Simulation summary

When the (100) surface of Nb9Ni4Ge [I4/mcm] (ending in half a plane of NbGe over Nb) is calculated with DFT-r2SCAN, the work function is 4.0 eV.